{"formula": "HfRh6Sn", "sg": "P4/mmm, no. 123", "xc": "r2SCAN meta-GGA", "cell volume V (Z = 1) [Å³]": 120.8}
{"formula": "CoFeSiO4", "sg": "Cc, no. 9", "xc": "r2SCAN+U", "unit-cell volume (Z = 4) [Å³]": 324.8}
{"formula": "AsTeI", "sg": "P3m1, no. 156", "xc": "r2SCAN+rVV10", "conventional cell volume [Å³]": 95.73, "number of formula units Z": 1, "volume per atom [Å³]": 31.91}
{"formula": "pyrochlore lanthanum hafnium oxide", "sg": "Fd-3m, no. 227", "xc": "r2SCAN meta-GGA", "volume of the conventional unit cell [Å³]": 1250, "number of formula units Z": 8}
{"formula": "monocalcium aluminate-II", "xc": "HSEsol", "cell volume V [Å³]": 685.4, "number of formula units Z": 8}
{"formula": "Cd2GeSe4", "sg": "I-42m, no. 121", "xc": "r2SCAN+rVV10", "cell volume (Z = 2) [Å³]": 390.7}
{"formula": "Ti4Rh2Pt2Cu3AgAl4", "sg": "I-42m, no. 121", "xc": "DFT (PBEsol)", "unit cell volume (Z = 2) [Å³]": 454.6}
{"formula": "LiBGeSe4", "sg": "I-4, no. 82", "xc": "PET-OMat-S+D3(BJ) (machine-learned potential)", "unit cell volume [Å³]": 307.1, "number of atoms in the cell": 14}
{"formula": "AgTaO3 (silver tantalate)", "sg": "Pm-3m, no. 221", "xc": "r2SCAN meta-GGA", "unit cell volume (Z = 1) [Å³]": 61.99}
{"formula": "Hf3ZrO8", "sg": "P-4m2, no. 115", "xc": "DFT (PBE)", "cell volume V [Å³]": 135.6, "number of formula units Z": 1, "volume per atom [Å³]": 11.30}
{"formula": "Sr2FeAuO6", "sg": "R-3, no. 148", "xc": "MACE-MPA-0 (machine-learned potential)", "remark": "not the ground state", "unit cell volume (hexagonal axes, 30 atoms) [Å³]": 389.7}
{"formula": "CrSb2S4Br", "sg": "C2/m, no. 12", "xc": "r2SCAN meta-GGA", "unit cell volume [Å³]": 384.0, "number of formula units Z": 2}
{"formula": "Fe2Al5Ge3", "sg": "Pmma, no. 51", "xc": "r2SCAN meta-GGA", "unit-cell volume [Å³]": 330.2, "number of formula units Z": 2}
{"formula": "Zn2HgTe3", "sg": "I-4m2, no. 119", "xc": "DFT (PBEsol)", "unit cell volume (12 atoms) [Å³]": 360.6}
{"formula": "Ta2Ni3Al", "sg": "P63/mmc, no. 194", "xc": "DFT (PBEsol)", "unit cell volume [Å³]": 156.5, "number of formula units Z": 2}
{"formula": "Ir3CuAl4", "sg": "P4/mmm, no. 123", "xc": "r2SCAN meta-GGA", "unit cell volume (Z = 1) [Å³]": 106.6, "volume per atom [Å³]": 13.33}
{"formula": "CuHg(SeO3)2", "sg": "P21/c, no. 14", "xc": "DFT (PBE)", "remark": "it relaxed far from the starting structure", "volume of the conventional unit cell (40 atoms) [Å³]": 712.8, "volume per atom [Å³]": 17.82}
{"formula": "C13H8N2OTe", "sg": "C2", "xc": "r2SCAN+rVV10", "unit cell volume [Å³]": 1104, "number of atoms in the cell": 100}
{"formula": "Ba2AgIrO6", "sg": "Fm-3m, no. 225", "xc": "r2SCAN meta-GGA", "cell volume (Z = 4) [Å³]": 576.0}
{"formula": "SrMgSi", "sg": "Pnma, no. 62", "xc": "r2SCAN+rVV10", "volume of the unit cell (12 atoms) [Å³]": 301.6, "volume per atom [Å³]": 25.13}
{"formula": "Tm3FeB5C2", "sg": "Cmcm, no. 63", "xc": "DFT (PBE)", "cell volume V (44 atoms) [Å³]": 483.1, "volume per atom [Å³]": 10.98}
{"formula": "baddeleyite-type tantalum oxynitride", "xc": "r2SCANh", "cell volume V [Å³]": 127.2, "number of formula units Z": 4, "volume per atom [Å³]": 10.60}
{"formula": "low cristobalite (silicon dioxide)", "xc": "DFT (PBEsol)", "cell volume V (12 atoms) [Å³]": 179.2, "volume per atom [Å³]": 14.93}
{"formula": "Pd5Te4", "sg": "P21, no. 4", "xc": "r2SCAN+rVV10", "unit cell volume [Å³]": 772.2, "number of atoms in the cell": 36}